First-principles data

triclinic LiAsSe2 in P1 by DFT-r2SCAN → electron density of states mass 0.76 m_e, effective density of conduction states at 300 K 1.7e+19 per cm³, distance to the next conduction band 0.28 eV, hole mass 0.56 m_e, hole density of states mass 0.84 m_e, effective density of valence states at 300 K 1.9e+19 per cm³
CsK2IrO4 in I4/mmm by DFT-r2SCAN → electron density of states mass 2.0 m_e, effective density of conduction states at 300 K 7.2e+19 per cm³, distance to the next conduction band of its spin 0.43 eV, hole mass 13 m_e, hole density of states mass 24 m_e, effective density of valence states at 300 K 2.9e+21 per cm³
brown phase BaNd2CuO5 by DFT-r2SCAN → electron density of states mass 11 m_e, effective density of conduction states at 300 K 8.7e+20 per cm³, distance to the next conduction band of its spin 0.00 eV, distance to the conduction bottom of the other spin 0.84 eV, hole mass 5.8 m_e, hole density of states mass 7.7 m_e
monoclinic K2Ni2NpS4 in C2/m by DFT-r2SCAN → electron density of states mass 3.7 m_e, effective density of conduction states at 300 K 1.8e+20 per cm³, distance to the next conduction band of its spin 0.14 eV, hole mass 4.5 m_e, hole density of states mass 7.7 m_e, effective density of valence states at 300 K 5.4e+20 per cm³
orthorhombic Fr2NiPo2 in Immm by r2SCAN+rVV10 → electron density of states mass 1.9 m_e, effective density of conduction states at 300 K 6.7e+19 per cm³, distance to the next conduction band 1.85 eV, hole mass 1.5 m_e, hole density of states mass 1.7 m_e, effective density of valence states at 300 K 5.7e+19 per cm³
triclinic CuC10N2H8Br4 in P-1 by r2SCAN+rVV10 → electron density of states mass 7.7 m_e, effective density of conduction states at 300 K 5.4e+20 per cm³, distance to the next conduction band of its spin 1.37 eV, distance to the conduction bottom of the other spin 1.38 eV, hole mass 24 m_e, hole density of states mass 8.6 m_e
cubic ordered Ga0.875Al0.125P in F-43m by DFT-r2SCAN → electron density of states mass 1.3 m_e, effective density of conduction states at 300 K 3.8e+19 per cm³, distance to the next conduction band 0.00 eV, hole mass 0.43 m_e, hole density of states mass 1.5 m_e, effective density of valence states at 300 K 4.6e+19 per cm³
rhombohedral Ca2BiHfO6 in R3 by DFT-r2SCAN → electron density of states mass 8.4 m_e, effective density of conduction states at 300 K 6.1e+20 per cm³, distance to the next conduction band of its spin 3.77 eV, hole mass 4.4 m_e, hole density of states mass 8.4 m_e, effective density of valence states at 300 K 6.1e+20 per cm³
orthorhombic BaNiPdO4 in Imma by r2SCAN+U → electron density of states mass 2.4 m_e, effective density of conduction states at 300 K 9.1e+19 per cm³, distance to the next conduction band of its spin 0.06 eV, distance to the conduction bottom of the other spin 0.05 eV, hole mass 1.6 m_e, hole density of states mass 1.2 m_e
BaAgF5 in C2/c by DFT-r2SCAN → electron density of states mass 13 m_e, effective density of conduction states at 300 K 1.2e+21 per cm³, distance to the next conduction band 0.00 eV, hole mass 1.7 m_e, hole density of states mass 12 m_e, effective density of valence states at 300 K 1.1e+21 per cm³
monoclinic zirconium tetrabromide (ZrBr4) in P2/c by r2SCAN+rVV10 → electron density of states mass 7.9 m_e, effective density of conduction states at 300 K 5.6e+20 per cm³, distance to the next conduction band 0.00 eV, hole mass 2.0 m_e, hole density of states mass 3.5 m_e, effective density of valence states at 300 K 1.7e+20 per cm³
Ag2Mo2O7 in C2/m by DFT-r2SCAN → electron density of states mass 4.1 m_e, effective density of conduction states at 300 K 2.1e+20 per cm³, distance to the next conduction band 0.17 eV, hole mass 2.5 m_e, hole density of states mass 9.2 m_e, effective density of valence states at 300 K 7e+20 per cm³
monoclinic KAsS3 in P21 by r2SCAN+rVV10 → electron density of states mass 1.5 m_e, effective density of conduction states at 300 K 4.4e+19 per cm³, distance to the next conduction band 0.26 eV, hole mass 1.6 m_e, hole density of states mass 3.4 m_e, effective density of valence states at 300 K 1.6e+20 per cm³
orthorhombic Ag2GeTeS2 in Imm2 by r2SCAN+rVV10 → electron density of states mass 0.13 m_e, effective density of conduction states at 300 K 1.2e+18 per cm³, distance to the next conduction band 1.50 eV, hole mass 0.39 m_e, hole density of states mass 0.85 m_e, effective density of valence states at 300 K 2e+19 per cm³
tetragonal Tl2CdSnS4 in I-42m by r2SCAN+rVV10 → electron density of states mass 0.48 m_e, effective density of conduction states at 300 K 8.3e+18 per cm³, distance to the next conduction band 1.33 eV, hole mass 0.59 m_e, hole density of states mass 0.71 m_e, effective density of valence states at 300 K 1.5e+19 per cm³
Sr3Th2HfP6 in C2/m by r2SCAN+rVV10 → electron density of states mass 0.64 m_e, effective density of conduction states at 300 K 1.3e+19 per cm³, distance to the next conduction band 0.64 eV, hole mass 0.47 m_e, hole density of states mass 0.75 m_e, effective density of valence states at 300 K 1.6e+19 per cm³
cubic Rb4MgCd3Cl12 in Im-3m by r2SCAN+rVV10 → electron density of states mass 0.32 m_e, effective density of conduction states at 300 K 4.5e+18 per cm³, distance to the next conduction band 2.86 eV, hole mass 0.87 m_e, hole density of states mass 0.80 m_e, effective density of valence states at 300 K 1.8e+19 per cm³
orthorhombic FrCuO in Cmcm by r2SCAN+rVV10 → electron density of states mass 1.4 m_e, effective density of conduction states at 300 K 4.3e+19 per cm³, distance to the next conduction band 0.19 eV, hole mass 0.81 m_e, hole density of states mass 2.1 m_e, effective density of valence states at 300 K 7.7e+19 per cm³
K2CuMgBr5 in Cmc21 by r2SCAN+rVV10 → electron density of states mass 0.33 m_e, effective density of conduction states at 300 K 4.8e+18 per cm³, distance to the next conduction band 0.89 eV, hole mass 3.1 m_e, hole density of states mass 4.7 m_e, effective density of valence states at 300 K 2.6e+20 per cm³
triclinic MgV4O10 in P-1 by r2SCAN+U → electron density of states mass 4.6 m_e, effective density of conduction states at 300 K 2.5e+20 per cm³, distance to the next conduction band of its spin 0.03 eV, distance to the conduction bottom of the other spin 0.13 eV, hole mass 4.2 m_e, hole density of states mass 3.9 m_e
monoclinic Ca2LaMoO6 in P21/c by r2SCAN+U → electron density of states mass 0.90 m_e, effective density of conduction states at 300 K 2.1e+19 per cm³, distance to the next conduction band of its spin 0.05 eV, distance to the conduction bottom of the other spin 0.56 eV, hole mass 2.7 m_e, hole density of states mass 1.7 m_e
trigonal CrTiAsO6 in P-31c by r2SCAN+U → electron density of states mass 9.6 m_e, effective density of conduction states at 300 K 7.4e+20 per cm³, distance to the next conduction band of its spin 0.00 eV, hole mass 5.7 m_e, hole density of states mass 9.4 m_e, effective density of valence states at 300 K 7.2e+20 per cm³
rhombohedral HfTa(AsO4)3 in R3c by DFT-r2SCAN → electron density of states mass 3.5 m_e, effective density of conduction states at 300 K 1.7e+20 per cm³, distance to the next conduction band 0.08 eV, hole mass 7.0 m_e, hole density of states mass 12 m_e, effective density of valence states at 300 K 1.1e+21 per cm³
trigonal CaAcPuO6 in P-31c by DFT-r2SCAN → electron density of states mass 34 m_e, effective density of conduction states at 300 K 5e+21 per cm³, distance to the next conduction band of its spin 0.02 eV, hole mass 2.8 m_e, hole density of states mass 3.2 m_e, effective density of valence states at 300 K 1.4e+20 per cm³
rhombohedral KHf2(AsO4)3 in R-3c by DFT-r2SCAN → electron density of states mass 0.54 m_e, effective density of conduction states at 300 K 1e+19 per cm³, distance to the next conduction band 0.38 eV, hole mass 2.5 m_e, hole density of states mass 2.7 m_e, effective density of valence states at 300 K 1.1e+20 per cm³
tetragonal potassium μ-oxo-bis(pentachlororuthenate(IV)) (K4Ru2OCl10) in I4/mmm by r2SCAN+rVV10 → electron density of states mass 20 m_e, effective density of conduction states at 300 K 2.3e+21 per cm³, distance to the next conduction band 0.00 eV, hole mass 2.8 m_e, hole density of states mass 5.4 m_e, effective density of valence states at 300 K 3.1e+20 per cm³
RaYbSi4N7 in P63mc by DFT-r2SCAN → electron density of states mass 17 m_e, effective density of conduction states at 300 K 1.8e+21 per cm³, distance to the next conduction band of its spin 0.00 eV, hole mass 2.4 m_e, hole density of states mass 6.2 m_e, effective density of valence states at 300 K 3.9e+20 per cm³
AuBrF2 in C2/m by r2SCAN+rVV10 → electron density of states mass 1.5 m_e, effective density of conduction states at 300 K 4.5e+19 per cm³, distance to the next conduction band 0.15 eV, hole mass 5.3 m_e, hole density of states mass 8.9 m_e, effective density of valence states at 300 K 6.6e+20 per cm³
monoclinic Zn2CoCl6 in C2/c by r2SCAN+U+rVV10 → electron density of states mass 20 m_e, effective density of conduction states at 300 K 2.3e+21 per cm³, distance to the next conduction band of its spin 0.01 eV, hole mass 12 m_e, hole density of states mass 13 m_e, effective density of valence states at 300 K 1.1e+21 per cm³
monoclinic RbPb2NpBr8 in P2/m by r2SCAN+rVV10 → electron density of states mass 5.7 m_e, effective density of conduction states at 300 K 3.4e+20 per cm³, distance to the next conduction band of its spin 0.02 eV, distance to the conduction bottom of the other spin 0.11 eV, hole mass 13 m_e, hole density of states mass 9.9 m_e
KPb2Br5 in P21/c by r2SCAN+rVV10 → electron density of states mass 2.8 m_e, effective density of conduction states at 300 K 1.2e+20 per cm³, distance to the next conduction band 0.00 eV, hole mass 1.9 m_e, hole density of states mass 2.9 m_e, effective density of valence states at 300 K 1.3e+20 per cm³
triclinic C23H27N3O3S in P1 by r2SCAN+rVV10 → electron density of states mass 3.0 m_e, effective density of conduction states at 300 K 1.3e+20 per cm³, distance to the next conduction band 1.33 eV, hole mass 14 m_e, hole density of states mass 10 m_e, effective density of valence states at 300 K 8.3e+20 per cm³